Calculated properties

SrAl4 (I4/mmm) by r2SCAN => PDOS(E_F) of strontium 4d orbitals per eV per atom of Sr 0.20, PDOS(E_F) of aluminum 3p orbitals per eV per atom of Al 0.18